Calculated properties

Crystal; Space group; System; Theory; Remark; Result
KCuZrSe3; Cmcm; K vacancy, in the growth that favours it most; r2SCAN with HSE06 band edges; -; "formation energy with Fermi level at valence band top (charge 0) 0.12 eV; formation energy with Fermi level at valence band top (charge -1) 0.12 eV"
Cu2CdGeTe4; I-42m; Cd vacancy, in the growth that favours it most; r2SCAN+rVV10 with HSE06 band edges; further charges may be stable; "formation energy with Fermi level at valence band top (charge 0) 1.18 eV; formation energy with Fermi level at valence band top (charge -1) 1.22 eV; formation energy with Fermi level at valence band top (charge -2) 1.37 eV"